## MnZn$_2$ (P$\bar{6}$2m)
r²SCAN results
g(E$_F$): 0.33 per eV per atom

## rhombohedral barium titanium oxide (R3m), Ni atom occupying a Ba lattice site (Ni$_{\mathrm{Ba}}$)
HSE06 results
double donor level (2+/1+) above E$_v$: 0.24 eV
double donor level (2+/1+) below E$_c$: 3.97 eV
donor level (1+/0) above E$_v$: 1.50 eV
donor level (1+/0) below E$_c$: 2.70 eV
acceptor level (0/1−) above E$_v$: 3.23 eV
acceptor level (0/1−) below E$_c$: 0.97 eV

## In$_2$Ga$_2$BAs$_5$ (I$\bar{4}$m2)
GAM results
elastic constant C$_{44}$: 41.02 GPa
VRH Poisson's ratio: 0.235
hardness (Vickers, empirical estimate): 5.233 GPa
polycrystalline longitudinal elastic wave velocity v$_l$: 4.428 km s⁻¹
transverse wave speed c$_T$ in a polycrystalline solid: 2.606 km s⁻¹
θ$_D$ from elastic constants: 295.8 K

## C6H11ClNO2Rh (P-1)
r²SCAN+rVV10 results
electric field gradient V$_{zz}$ at Cl: 13.9 ×10²¹ V/m²
Cl quadrupolar asymmetry parameter η$_Q$: 0.18
Cl quadrupolar coupling constant C$_Q$ (absolute value): 27.5 MHz
maximum chlorine nuclear quadrupole resonance (NQR) frequency: 13.8 MHz

## BaIrSnGe$_2$ (I4mm)
r²SCAN results
formation energy: -0.5 eV per atom

## YCr$_2$Si$_2$ (I4/mmm), j: 0.8, double counting: fixed, bands: r2scan, kelvin: 600
r²SCAN+DMFT at 600 K with J = 0.8 eV and a fixed double counting, paramagnetic results
DMFT gap in the paramagnetic phase: 0.0 eV
largest PM-state long-lived site magnetic moment along one axis calculated with DMFT: 2.74 μB
largest instantaneous local magnetic moment along one axis from DMFT: 3.24 μB

## C$_{13}$H$_{17}$BrCl$_2$N$_2$OPtS (P$\bar{1}$)
r²SCAN+rVV10 results
electron effective mass m$_e$* (7° off the b-axis): 4.0 m₀
m$_e$* (22° from [100]): 14 m₀

## Sr$_2$Au$_3$Ge (Pmm2)
r²SCAN results
unscreened Drude plasma energy: 4.21 eV
minimum principal-axis bare plasma energy ħω_p,min: 3.91 eV
lowest plasmon frequency: 11.33 eV
plasmonic quality factor −ε$_1$/ε$_2$ at 633 nm: 0.22
fraction of incident sunlight absorbed by an opaque specimen: 44 %
daylight transmission at 10 nm thickness: 36 %

## Cs2Sn2Cl5I (Amm2)
SevenNet-l3i5 (machine-learned potential) results
formation energy: -1.4 eV per atom

## CdSnO$_3$ (cadmium metastannate) (R$\bar{3}$c)
optB86b-vdW results
remark: doubtful: it includes the strain energy of another functional's geometry
formation energy: -1.6 eV per atom

## PrSeTe2 (Cmcm)
r²SCAN+rVV10 results
Bader partial charge averaged over Pr sites: 1.81 e
Bader partial charge averaged over Te sites: -0.27 e
Bader partial charge averaged over Se sites: -1.28 e

## antiperovskite Sc$_3$TlC
HSE06 + spin-orbit coupling results
intrinsic σ/τ at 300 K: 5.6 ×10¹⁸ per Ω m s
intrinsic σ/τ at 600 K: 8.5 ×10¹⁸ per Ω m s
intrinsic σ/τ at 900 K: 13 ×10¹⁸ per Ω m s